First-principles data

## tetragonal BaPbZr2O6 (P4/mmm)
MACE-MPA-0 (machine-learned potential) results
volume of the conventional unit cell: 151.7 Å³
number of formula units Z: 1
volume per atom: 15.17 Å³

## hexagonal Pd2Te3 (P6_3/mmc)
rev-vdW-DF2 results
unit cell volume: 234.6 Å³
number of formula units Z: 2

## monoclinic Sn2Sc2Se5 (Cm)
AM05 results
conventional cell volume (Z = 2): 457.9 Å³

## Hf2Ti2C3N (R3m)
DFT (r2SCAN) results
cell volume (hexagonal axes, 24 atoms): 268.1 Å³
volume per atom: 11.17 Å³

## tetragonal W2AuAl5 (P4/mmm)
EAM (force field) results
unit-cell volume: 136.0 Å³
number of atoms in the cell: 8

## triclinic C14H14N4O6 (P-1)
HSE06+D3 results
volume of the conventional unit cell: 340.4 Å³
number of formula units Z: 1
volume per atom: 8.959 Å³

## antifluorite Na2Te
DFT-PBEsol results
unit cell volume: 381.3 Å³
number of atoms in the cell: 12

## tetragonal KMgAs (P4/nmm)
DFT (r2SCAN) results
conventional cell volume: 160.6 Å³
number of atoms in the cell: 6

## orthorhombic MnAu2Sn6 (Immm)
MACE-MPA-0 (machine-learned potential) results
remark: doubtful: it relaxed to a cell whose proportions differ from the given one's by over 8%
conventional cell volume (18 atoms): 450.9 Å³

## monoclinic In2Ga2Se3Te (Cm)
rVV10 results
unit cell volume: 473.8 Å³
number of formula units Z: 2

## tetragonal Fr2AsOClF4 (I4mm)
DFT (r2SCAN) results
cell volume (Z = 2): 433.3 Å³
volume per atom: 24.07 Å³

## BaSrTi2O6 (Pmm2)
MACE-MPA-0+D3(BJ) (machine-learned potential) results
unit cell volume: 125.6 Å³
number of atoms in the cell: 10